Formula  Symmetry  System  Theory  Calculated band gap [eV]
C$_{9}$H$_{13}$NO$_{3}$  P2$_{1}$, #4  -  HSE06  4.6
dolomite-type BaTi(BO3)2  R-3  -  HSE06  4.2
Sc$_{9}$Hf$_{2}$Zr  Immm, #71  -2.25% strain along [010], no Poisson relaxation  HSE06  0.0
Cs$_{2}$HgTe  Fm$\bar{3}$m, #225  -  HSE06  2.4